Be2Sn2As3P (C2), (001) surface, ending in As over Sn
functional: r²SCAN
work function: 4.63 eV

La2Cu2GeSi (P-6m2), (10-10) surface, ending in 2 La over CuSi
functional: r²SCAN
work function: 2.39 eV

monoclinic Sb3Se4(001) surface (C2/m)
functional: r2SCAN+rVV10
work function: 4.67 eV

rhombohedral NiAgAl3(11-20) surface (R3m), 4.2 Å film
functional: LDA
work function: 4.53 eV

Ni (Fm-3m), (110) surface, ending in Ni over Ni
functional: r²SCAN
work function: 4.29 eV
expt.: work function 5.04 eV (fcc, single crystal, (110) face, photoemission)

trigonal Mn2CoAs3(01-12) surface (P-3m1)
functional: r²SCAN
work function: 4.80 eV

orthorhombic Y2CuGe6(001) surface (Amm2), top layer 2 Ge, then 2 Ge and Cu
functional: r²SCAN
work function: 4.41 eV

tetragonal CaLa2Zn(110) surface (P4mm), 10.3 Å film
functional: r2SCAN+SOC
work function: 2.81 eV

B19 VPt(001) surface, top layer Pt, then V
functional: r²SCAN
work function: 4.84 eV

tetragonal Sr3RuO5(100) surface (P4/mbm)
functional: r²SCAN
work function: 3.24 eV

tetragonal TmCr4Al8(101) surface (I4/mmm), top layer Al, then Al and Cr2Al2
functional: r²SCAN
work function: 4.37 eV

cubic Al12Si(100) surface (Im-3), top layer Al4Si, then 4 Al
functional: r²SCAN
work function: 4.26 eV

Y2CuSn6 (Cmmm), (151) surface
functional: r²SCAN
work function: 4.16 eV

BaFeRhAs2 (I-4m2), (100) surface, 4.0 Å film
functional: PBEsol+SOC
work function: 4.38 eV

hexagonal ScCo3Si2(11-21) surface (P6/mmm), top layer Co, then ScCo2Si2
functional: r²SCAN
work function: 4.83 eV

orthorhombic Sc6AsS4(001) surface (Cmcm), top layer half a layer of ScAs, then Sc
functional: r²SCAN
work function: 3.33 eV